DFT results

HSE06+BSE gives KLi<sub>6</sub>PO<sub>6</sub> (R-3m, #166) a binding energy of the first direct exciton of 0.878 eV and a n(589 nm) with excitonic effects of 1.767.
r²SCAN predicts that BaMg<sub>10</sub>Ag<sub>2</sub> (Fmmm, #69) has an interband contribution to ε<sub>2</sub> at 3 eV of 5.3 and an interband contribution to ε<sub>2</sub> at 5 eV of 1.7.
r²SCAN gives PdAg<sub>2</sub>Au<sub>4</sub> (Cmmm, #65) a calculated energy gap including spin-orbit interaction of 0.00 eV.
r²SCAN+U gives Sr3Mn2ScO9 (P-3m1) a net magnetization of 0.5 μB per atom.
r²SCAN predicts that Y2Si4CN6 (P21/c) has an elastic tensor component C<sub>44</sub> of 109 GPa, an elastic tensor component C<sub>55</sub> of 122 GPa, an elastic tensor component C<sub>66</sub> of 100 GPa, an elastic tensor component C<sub>15</sub> of -10.9 GPa, an elastic tensor component C<sub>25</sub> of 19.8 GPa and an elastic tensor component C<sub>35</sub> of 1.4 GPa.
r²SCAN predicts that Sc<sub>2</sub>SnGeO<sub>7</sub> (Cm, #8) has a formation energy from the elements of -2.7 eV/atom.
r²SCAN+rVV10 gives NaBaScCl6 (P-31c) a ⟨V<sub>Bader</sub>⟩(Na) of 8.8 Å3, a ⟨V<sub>Bader</sub>⟩(Ba) of 28.2 Å3, a ⟨V<sub>Bader</sub>⟩(Sc) of 9.6 Å3 and a ⟨V<sub>Bader</sub>⟩(Cl) of 34.8 Å3.
PBEsol with spin–orbit coupling predicts that NiAs-type RhBi (P6<sub>3</sub>/mmc, #194) has a λ of 0.90, a relative contribution of the three lowest phonon branches to λ of 56 %, a T<sub>c</sub> of 4.3 K, an anisotropic T<sub>c</sub> of 4.9 K, a superconducting transition temperature from the McMillan formula of 4.7 K and an Allen-Dynes superconducting critical temperature of 4.9 K. Experimentally, it has a superconducting temperature of 2.06 K (B8_1).
r²SCAN gives Zr3VFe8 (R3m) a Zr 4d PDOS per atom integrated over occupied states of 3.2, an occupied Zr 4d band centre relative to E<sub>F</sub> of -2.44 eV, a V 3d PDOS per atom integrated over occupied states of 3.8, an occupied V 3d band centre relative to E<sub>F</sub> of -2.09 eV, a Fe 3d PDOS per atom integrated over occupied states of 6.7 and an occupied Fe 3d band centre relative to E<sub>F</sub> of -2.62 eV.
r²SCAN with HSE06 band edges gives KB21H18 (C2) (remark: only lower bounds) a p-type doping limit above the VBM of 1.31 eV.
HSE06 with spin–orbit coupling gives hole transport in Ca<sub>2</sub>AlF<sub>7</sub> (Pnma, #62) (remark: The holes are so heavy that they may hop rather than move in bands, which the calculation assumes) a S (900 K, doping 1e+18 cm⁻³) of 877 uV/K, a S (900 K, doping 1e+19 cm⁻³) of 678 uV/K, a S (900 K, doping 1e+20 cm⁻³) of 480 uV/K and a S (900 K, doping 1e+21 cm⁻³) of 282 uV/K.
LAK predicts that Pb (Fm-3m) has a D(E) averaged from about 0.4 eV below to about 0.4 eV above E<sub>F</sub> of 0.526 states/eV per atom, a polycrystalline shear modulus in the Voigt-Reuss-Hill approximation of 8.53 GPa, a polycrystalline Young's modulus (Hill) of 23.50 GPa, a C<sub>11</sub> of 38.45 GPa, a C<sub>12</sub> of 28.40 GPa and a C<sub>44</sub> of 12.17 GPa. Measurements on it find a shear modulus of 5.59 GPa (cast), a Young's modulus of 16 GPa (fcc, 298 K), a C11 of 50 GPa (cubic, single crystal, 298 K, adiabatic), a C12 of 40.9 GPa (single crystal) and a C44 of 14.4 GPa (fcc, single crystal, 298 K).
HSE06 predicts that SrRu<sub>2</sub>GeAs (I4mm, #107) (+3% biaxial strain in the (001) plane) has a D(E) averaged from about 0.2 eV below to about 0.2 eV above E<sub>F</sub> of 0.360 states/eV per atom, a ΔE vs. the undeformed cell of 26.93 meV atom⁻¹ and a mean in-plane stress (negative in compression) of 7.459 GPa.
r²SCAN+rVV10 predicts that RbCdAsCl<sub>6</sub> (P312, #149) has a principal EFG component V<sub>zz</sub> at the As site of 0.049 ×10²¹ V/m², an As-site field-gradient asymmetry parameter of 0.00, a size of the As NMR quadrupolar coupling C<sub>Q</sub> of 0.367 MHz, a highest pure quadrupole resonance frequency of arsenic of 0.183 MHz, a principal EFG component V<sub>zz</sub> at the Cl site of 11.1 ×10²¹ V/m² and a Cl-site field-gradient asymmetry parameter of 0.89.
r²SCAN gives Fe<sub>2</sub>Co<sub>3</sub>Si (Cmmm, #65) a calculated band-gap energy of 0.0 eV.
HSE06 gives ZnSO<sub>4</sub> (Cmcm, #63) a formation energy from the elements of -1.5 eV/atom. As measured, ZnSO4 (phase not stated) has a formation enthalpy of -982.8 kJ/mol (298 K, anhydrous).